{"compound": "Zn3CdHgSeTe4", "space_group": "Pm", "method": "BEEF-vdW", "remark": "doubtful: it includes the strain energy of another functional's geometry", "energy of mixing from Cd4HgSeTe4 and Zn4HgSeTe4 in the R3m structure [meV/atom]": 12.71}